DFT results

formula & symmetry & system & method & paramagnet's gap by DMFT [eV] \\
\hline
Ti$_4$O$_5$ & I4/m & double counting: following, kelvin: 600 & r²SCAN+DMFT at 600 K, paramagnetic & 0.0 \\